- KSb$_4$F$_{13}$ (#82): r2SCAN field gradient Vzz (K) -2.63 ×10²¹ V/m², field gradient's asymmetry (K) 0.00, quadrupole coupling size (K) 3.84 MHz, highest NQR line (K) 1.92 MHz, field gradient Vzz (Sb) -36.6 ×10²¹ V/m², field gradient's asymmetry (Sb) 0.11
- Ru2GaGe (Fm-3m): r2SCAN volume 13.5 Å³/atom
- BaRhPdGe$_2$ (#119): r2SCAN shear modulus 14.0 GPa, Young's modulus 38.9 GPa, Poisson ratio 0.39, density 7.42 g/cm³, hydrostatic bulk modulus 58.7 GPa, universal anisotropy index 16
- monoclinic NaBa2CeSe4 (P2/m): r²SCAN+rVV10 magnetisation 0.046 T
- zirconium germanate (#141): PBEsol lowest optical phonon at the zone centre (negative if imaginary) 99.10 cm⁻¹, mean electronic relative permittivity 4.541, mean lattice thermal conductivity at 300 K 13.53 W/(m K), lattice thermal conductivity across the c axis at 300 K 12.61 W/(m K), lattice thermal conductivity along the c axis at 300 K 15.36 W/(m K), mean lattice thermal conductivity at 300 K with a single isotope of each element 13.74 W/(m K)
- Cu$_4$NiPt$_4$IrTe$_{11}$I$_4$ (#12): r²SCAN+rVV10 volume 26.2 Å³/atom
- Ac$_3$NpO$_7$ (#63): r²SCAN shifted to the HSE06 gap refractive index at long wavelengths 1.96, electronic permittivity 3.83, refractive index at 589 nm 1.99, birefringence at long wavelengths 0.044, birefringence at 589 nm 0.039, Abbe number 38
- Pd3Au2Zn4 (C2/m): r2SCAN interband ε2 (3 eV) 6.3, interband ε2 (5 eV) 6.0
- FeSeS (#31), T = 600 K: r2SCAN lattice thermal conductivity 12 W/(m K), isotopically pure lattice thermal conductivity 13 W/(m K), lattice thermal conductivity in 100 nm grains 9.2 W/(m K), lattice thermal diffusivity 4.7 mm²/s, isochoric heat capacity 2.67 MJ/(m³ K), heat capacity weighted anharmonic linewidth percent of frequency 0.60
- Tl$_3$Y$_3$HfS$_8$ (#166): r²SCAN+rVV10 mean Bader basin volume (Tl) 30.2 Å³, mean Bader basin volume (Y) 14.4 Å³, mean Bader basin volume (Hf) 12.5 Å³, mean Bader basin volume (S) 30.3 Å³
- SnGe$_2$ (#8), point defect $\mathrm{As_{Ge}}$ (site 6 of 8), 1 in every 24 substituted: HSE06 (remark: doubtful: it includes the strain energy of another functional's geometry) substitution energy 0.50 eV
- Sc$_3$InS$_6$ (#146): r2SCAN powder d 7.80 pm/V, largest d with pump and harmonic polarised alike 9.58 pm/V, Miller ratio 0.028 pm/V